Computed values

cubic NbIr₃(100)/orthorhombic ScGe(010) interface by r²SCAN+rVV10 → work of separation per unit area 4.63 J m⁻², minimum interfacial distance 2.56 angstrom, CPD 2.13 eV
MnFe₃PtNi₃ (#8), +2.4% shear deformation between [010] and [001] by DFT (r2SCAN) (remark: not the ground state) → average DOS within approximately ±0.2 eV of the Fermi level 0.872 states/eV per atom, spin polarization near E_F -66.14 %, maximum site-projected spin moment 3.707 Bohr magnetons
D022 NbGa₃ by DFT (r2SCAN) → orbital-resolved DOS at E_F for Nb 4d (eV⁻¹ per Nb atom) 0.49, orbital-resolved DOS at E_F for Ga 4s (eV⁻¹ per Ga atom) 0.003, orbital-resolved DOS at E_F for Ga 4p (eV⁻¹ per Ga atom) 0.026
AuVS₂ (#194) by DFT (r2SCAN) → mean Bader atomic volume of gold 22.1 Å3, mean Bader atomic volume of vanadium 9.2 Å3, mean Bader atomic volume of sulfur 18.7 Å3
Cu₃Mg₂SbO₆ (#167) by time-dependent r²SCAN → TDDFT principal electron energy-loss peak position 22.5 eV
hexagonal LaGa₂(101̄2)/cubic ErNiSb(110) interface by r²SCAN+rVV10 → minimum interfacial distance 2.30 angstrom, dipole-induced potential shift at the interface 0.427 eV
Ca₂Pd₆P₃ (#189) by DFT (r2SCAN) (remark: metallic, and in good metals electrons carry most of the heat) → bulk/shear modulus ratio 2.78, v_l 5.02 km s⁻¹, S-wave velocity V_S 2.48 km s⁻¹, mean sound velocity v_m 2.78 km s⁻¹, characteristic Debye temperature Θ 321 K, κ_min 0.83 W/(m·K)
Y4Bi3As (Cmmm) by r²SCAN+rVV10 → elastic constant C44 29.0 GPa, elastic constant C55 68.2 GPa, elastic constant C66 28.6 GPa
La₂ZrIr₄Ga₃ (#115) by DFT (r2SCAN) → E_f -0.85 eV per atom
HfTiIr2 (Cmcm) by DFT (r2SCAN) → EFG V_zz (Ti) -1.18 ×10²¹ V/m², EFG asymmetry parameter η at the Ti site 0.99
Sc₅Hf₃N₈ (#166) by DFT (r2SCAN) → incompressibility 237 GPa
tungsten sulfoselenide (#164), neutral Se vacancy defect, Se-rich limit by r²SCAN+rVV10 → energy of formation 2.79 eV
SrMgAu (Pnma), (010) surface, 6.7 Å film by DFT-PBEsol → average DOS within approximately ±0.2 eV of the Fermi level 0.649 states/eV per atom
BeCr2Se4 (Fd-3m) by DFT (r2SCAN) → per-atom electron population of the occupied Cr(3d) states 4.7, centre of gravity of the occupied Cr 3d states with respect to the top of the valence band -2.29 eV, per-atom electron population of the occupied Se(4p) states 4.6, centre of gravity of the occupied Se 4p states with respect to the top of the valence band -3.09 eV
Mn₂TaSe₆(401̄) slab (#12), outermost layer Se, subsurface MnSe and, on the other side, outermost layer Se, subsurface Ta by r²SCAN+rVV10 → mean E_surf 0.34 J m⁻², mean direction-averaged surface stress (tensile positive) 0.2 N/m
LaCuAl (#14) by DFT (r2SCAN) → real part of the dielectric constant at a wavelength of 633 nm -2.5, imaginary part of the dielectric function at 633 nm 19
Ag2CdSnS4 (I-42m), on the lattice of Ag2ZnSnS4 by sX-LDA → calculated bandgap energy 1.20 eV
InGa2P3 (I-4m2), +1.2% biaxial strain in the (001) plane by DFT-PBEsol → lowest zone-centre optic mode frequency (negative when imaginary) 73.98 cm⁻¹, Tr(κ_L)/3 at room temperature 44.32 W/(m·K), κ_L perpendicular to c at room temperature 50.36 W/(m·K), isotopically pure lattice thermal conductivity κ_pure at room temperature, averaged over x, y and z 46.22 W/(m·K)
indium germanate (#227), As on the O site (4-fold site), 1/28 substitution by DFT (r2SCAN) → a-axis lattice constant 9.920 angstrom, avg. dopant–NN distance (4 neighbors) 2.427 angstrom, atomic volume change ΔΩ/Ω_0 5.674 %
RuZn₂ (#123) by DFT (LDA) → lowest zone-centre optic mode frequency (negative when imaginary) 69.90 cm⁻¹
RbNp₂F₈ (#12) by r²SCAN+U → unsigned on-site spin magnetic moment (Np, w/ SOC) 2.93 Bohr magnetons
Rb₃UF₈ (#139) by r²SCAN+U → mean Bader atomic volume of rubidium 25.4 Å3, mean Bader atomic volume of uranium 14.5 Å3, mean Bader atomic volume of fluorine 15.8 Å3
Sc4AuGeC (Cmcm) by DFT (r2SCAN) → per-atom electron population of the occupied Ge(4p) states 3.5, E_F-referenced center of mass of the occupied Ge 4p partial DOS -1.87 eV, per-atom electron population of the occupied C(2p) states 3.5, E_F-referenced center of mass of the occupied C 2p partial DOS -2.38 eV
NiPt (Pmmn) by DFT (r2SCAN) → average Bader charge of Ni 0.35 e, average Bader charge of Pt -0.35 e